Computed values

Mg2NiF7 (space group P-1) was studied in r²SCAN+U, where its unit cell volume equals 219.8 Å³ and its number of formula units Z equals 2.

Within PET-OMat-S (machine-learned potential), ordered Si0.5Ge0.5 (space group P-6m2) is found to have a unit cell volume of 87.83 Å³ and a number of atoms in the cell of 4.

C2 Pd1 Rb2 (space group P-3m1) was studied in DFT-r2SCAN, where its unit cell volume equals 132.3 Å³, its number of atoms in the cell equals 5 and its volume per atom equals 26.46 Å³.

Ag1 Ga1 Ir1 La2 (space group P21/m) was studied in DFT-r2SCAN, where its unit cell volume equals 248.2 Å³ and its number of formula units Z equals 2.

ordered Sc0.25Ga0.75N (space group P63mc) was studied in DFT-HSE06, where its unit cell volume (16 atoms) equals 193.6 Å³ and its volume per atom equals 12.10 Å³.

silicon pyrophosphate (space group P63/m) was studied in DFT-r2SCAN, where its unit cell volume equals 232.0 Å³, its number of formula units Z equals 2 and its volume per atom equals 11.60 Å³.

Within DFT-PBE, rock-salt zirconium monosulfide (space group Fm-3m) is found to have a unit cell volume (Z = 4) of 142.9 Å³.

Within DFT-PBEsol, SrCaTi2N4 (space group P4mm) is found to have a unit cell volume of 109.7 Å³ and a number of formula units Z of 1.

Within r²SCAN+SOC, Cd1 P4 S1 Tl4 (space group R3m) is found to have a unit cell volume (hexagonal axes) of 809.2 Å³ and a number of formula units Z of 3.

Ag1 Cu1 Y1 (space group Cmcm) was studied in DFT-PBEsol, where its unit cell volume (Z = 4) equals 228.3 Å³.

Ag2 In3 Pt1 Y3 (space group P-62m) was studied in DFT-r2SCAN, where its unit cell volume (Z = 1) equals 204.5 Å³.

Within HSEsol, NaHgSb (space group P63/mmc) is found to have a unit cell volume of 170.7 Å³, a number of atoms in the cell of 6 and a volume per atom of 28.45 Å³.

Within DFT-PBE, thallium(I) tungstate (space group P-3m1) is found to have a unit cell volume (14 atoms) of 302.3 Å³.

Within DFT-HSE06, As1 Cu12 S16 Sb3 (space group Amm2) is found to have a unit cell volume of 1241 Å³, a number of formula units Z of 2 and a volume per atom of 19.39 Å³.

Within r²SCAN+U, Cu2 Ge4 O13 Sc2 (space group P21/m) is found to have a unit cell volume of 525.8 Å³ and a number of atoms in the cell of 42.

Within DFT-PBE, C3 Fe1 Mn3 (space group Cmcm) is found to have a unit cell volume of 235.8 Å³ and a number of formula units Z of 4.

Within MACE-MPA-0+D3(BJ) (machine-learned potential), Li1 Ni1 Sc1 Si1 (space group F-43m) is found to have a unit cell volume (16 atoms) of 203.8 Å³.

Within MS0, Ag2 Ga1 Ge1 Sr1 (space group I4mm) is found to have a unit cell volume of 213.8 Å³, a number of atoms in the cell of 10 and a volume per atom of 21.38 Å³.

Within r²SCANh, Ba8 Ca1 O48 Sr7 Ti16 (space group I4mm) is found to have a unit cell volume of 1976 Å³ and a number of formula units Z of 2.

Mo7 Nb1 (space group P4/mmm) was studied in DFT-r2SCAN, where its unit cell volume equals 127.3 Å³ and its number of formula units Z equals 1.

Within SCAN, B2 Ba1 C4 (space group C2) is found to have a unit cell volume of 186.5 Å³, a number of formula units Z of 2 and a volume per atom of 13.32 Å³.

Pb4 S1 Se2 Te1 (space group P4/mmm) was studied in DFT (LDA), where its unit cell volume equals 221.8 Å³ and its number of formula units Z equals 1.

Within r²SCAN+rVV10, TlTmS2 (space group R-3m) is found to have a unit cell volume (hexagonal axes) of 299.5 Å³, a number of atoms in the cell of 12 and a volume per atom of 24.96 Å³.

Ba1 Na4 P2 (space group R-3m) was studied in r²SCAN+rVV10, where its unit cell volume (hexagonal axes) equals 524.6 Å³ and its number of formula units Z equals 3.